{"formula": "zirconium nickel bismuth antimonide (Zr₃Ni₄Bi₂Sb₂)", "sg": "I4̄2m", "case": "temperature: 300 K", "xc": "r²SCAN", "cubic-to-harmonic force ratio in percent at classical thermal displacements": 13, "four-phonon share of heat-carrying phonon scattering in per cent": 2, "percent of lattice heat conduction due to interband phonon tunneling": 2}
{"formula": "praseodymium palladium oxide (PrPd₂O₄)", "sg": "I4₁/a", "xc": "r²SCAN", "bulk modulus B [GPa]": 158}